When the F_O defect in Hf3GeO8 [P-43m] (Wyckoff site 4e at 0.7, 0.7, 0.7, growth conditions giving the lowest defect formation energy) is calculated with r2SCAN with HSE06 band edges, the formation energy with Fermi level in mid gap is 0.04 eV. When Zn on As's site in Cu6Zn3As4S12 [R3] (site 9b at 0.16 0.12 1.0, in the growth that favours it most) is calculated with r2SCAN with HSE06 band edges, the formation energy with Fermi level in mid gap is 0.46 eV. We ran r2SCAN with HSE06 band edges on the V_Pr defect in BaPr2Sc2O7 [P42/mnm] (under the most favorable growth conditions for the defect) (remark: further charges may be stable) and found that its formation energy with Fermi level in mid gap is 0.69 eV. We ran r2SCAN with HSE06 band edges on interstitial O in Ag2Ti4O9 [C2/m] (in equilibrium with the phases into which the crystal would decompose) (remark: further charges may be stable) and found that its formation energy with Fermi level in mid gap is 0.25 eV. We ran r2SCAN+rVV10 with HSE06 band edges on the In_Cd defect in stannite Cu2CdGeTe4 (under the most favorable growth conditions for the defect) and found that its formation energy with Fermi level in mid gap is 0.29 eV. When the V_Bi defect in BiInS3 [P21/m] (under the most favorable growth conditions for the defect) is calculated with r2SCAN+rVV10 with HSE06 band edges, the formation energy with Fermi level in mid gap is 1.07 eV. We ran r2SCAN with HSE06 band edges on the Al_Zn defect in BaZn2Si2O7 [Cmcm] (under the most favorable growth conditions for the defect) (remark: further charges may be stable) and found that its formation energy with Fermi level in mid gap is -0.42 eV. When Mg on Al's site in ZnGaAlO4 [Imma] (in the growth that favours it most) is calculated with r2SCAN with HSE06 band edges (remark: further charges may be stable), the formation energy with Fermi level in mid gap is 0.23 eV. We ran r2SCAN with HSE06 band edges on the F_O defect in sinoite (disilicon dinitride oxide) (under the most favorable growth conditions for the defect) (remark: further charges may be stable) and found that its formation energy with Fermi level in mid gap is 1.58 eV. When the Se_S defect in ordered CuInSe0.5S1.5 [C2] (4c site at fractional coordinates (0.25, 0.74, 0.72), growth optimized for forming this defect) is calculated with r2SCAN with HSE06 band edges, the formation energy with Fermi level in mid gap is 0.03 eV. When the Mg_Cu defect in ordered CuAlTe0.5S1.5 [C2] (under the most favorable growth conditions for the defect) is calculated with r2SCAN with HSE06 band edges (remark: further charges may be stable), the formation energy with Fermi level in mid gap is 0.67 eV. We ran r2SCAN+rVV10 with HSE06 band edges on the O_As defect in wurtzite indium arsenide (under the most favorable growth conditions for the defect) and found that its formation energy with Fermi level in mid gap is 1.43 eV. We ran r2SCAN with HSE06 band edges on the V_Bi defect in half-Heusler ScNiBi (under the most favorable growth conditions for the defect) and found that its formation energy with Fermi level in mid gap is 3.58 eV. When the V_Na defect in NaBa3TaO6 [R-3c] (under the most favorable growth conditions for the defect) is calculated with r2SCAN with HSE06 band edges (remark: further charges may be stable), the formation energy with Fermi level in mid gap is -0.21 eV. When the Se_P defect in orthorhombic silicon phosphide (4a site at x = 0, y = 0.0, z = 0.64, growth conditions giving the lowest defect formation energy) is calculated with r2SCAN+rVV10 with HSE06 band edges (remark: further charges may be stable), the formation energy with Fermi level in mid gap is 0.79 eV. When the Al_Sn defect in MgBeSn2As4 [I-4] (Wyckoff position 2d (0, 0.5, 0.75), growth conditions most favorable for the defect) is calculated with r2SCAN+rVV10 with HSE06 band edges, the formation energy with Fermi level in mid gap is 0.36 eV. When Ba vacancy in BaTe2O6 [Cmcm] (in the growth that favours it most) is calculated with r2SCAN with HSE06 band edges (remark: further charges may be stable), the formation energy with Fermi level in mid gap is 2.18 eV. When the Zr_Er defect in erbium phosphate (ErPO4) [I41/amd] (under the most favorable growth conditions for the defect) is calculated with r2SCAN with HSE06 band edges, the formation energy with Fermi level in mid gap is 0.24 eV. When the Te_Sb defect in wurtzite aluminum antimonide [P63mc] (under the most favorable growth conditions for the defect) is calculated with r2SCAN+rVV10 with HSE06 band edges, the formation energy with Fermi level in mid gap is 0.54 eV. We ran r2SCAN with HSE06 band edges on the v_O defect in beta-silver metavanadate [Cm] (2a site (0.43, 0, 0.85), in equilibrium with the host's decomposition products) and found that its formation energy with Fermi level in mid gap is 1.13 eV. We ran r2SCAN with HSE06 band edges on the V_Cu defect in delafossite copper gallium oxide (under the most favorable growth conditions for the defect) (remark: further charges may be stable) and found that its formation energy with Fermi level in mid gap is 0.69 eV. When the Cl_Se defect in lanthanum fluoride selenide (LaSeF) [P63/mmc] (under the most favorable growth conditions for the defect) is calculated with r2SCAN with HSE06 band edges (remark: further charges may be stable), the formation energy with Fermi level in mid gap is -1.00 eV. We ran r2SCAN+rVV10 with HSE06 band edges on the Li_Cd defect in ordered Hg0.25Cd0.75Se [Pmn21] (2a site at x = 0, y = 0.83, z = 0.5, growth conditions giving the lowest defect formation energy) and found that its formation energy with Fermi level in mid gap is 0.39 eV. We ran r2SCAN with HSE06 band edges on the H_i defect in AgCu2PSe4 [I-42m] (under the most favorable growth conditions for the defect) and found that its formation energy with Fermi level in mid gap is 1.69 eV. We ran r2SCAN with HSE06 band edges on the P_S defect in KTaS5 [P21/c] (Wyckoff site 4e at 0.45, 0.08, 0.05, growth conditions giving the lowest defect formation energy) and found that its formation energy with Fermi level in mid gap is 2.36 eV. When F on Se's site in CdZnSe2 [I-42d] (in the growth that favours it most) is calculated with r2SCAN+rVV10 with HSE06 band edges, the formation energy with Fermi level in mid gap is 0.88 eV. We ran r2SCAN with HSE06 band edges on Ba vacancy in BaY4Si5O17 [P21/m] (in the growth that favours it most) and found that its formation energy with Fermi level in mid gap is 0.31 eV. We ran r2SCAN with HSE06 band edges on the B_C defect in ScAl3C3 [P63/mmc] (Wyckoff position 4f (1/3, 2/3, 0.09), most favorable growth conditions for the defect) and found that its formation energy with Fermi level in mid gap is 1.01 eV. We ran r2SCAN with HSE06 band edges on the V_Ga defect in ZnGa2SiAs4 [I-42m] (under the most favorable growth conditions for the defect) (remark: further charges may be stable) and found that its formation energy with Fermi level in mid gap is 2.03 eV. We ran r2SCAN+rVV10 with HSE06 band edges on the Co_W defect in 2H-tungsten diselenide (under the most favorable growth conditions for the defect) and found that its formation energy with Fermi level in mid gap is 2.37 eV. When Li on Hg's site in MgHgO2 [R-3m] (in equilibrium with the phases into which the crystal would decompose) is calculated with r2SCAN with HSE06 band edges (remark: further charges may be stable), the formation energy with Fermi level in mid gap is 2.25 eV. When the V_Cu defect in sinnerite (Cu6As4S9) (1a site at x = 0, y = 0, z = 0, growth conditions giving the lowest defect formation energy) is calculated with r2SCAN with HSE06 band edges, the formation energy with Fermi level in mid gap is -0.01 eV.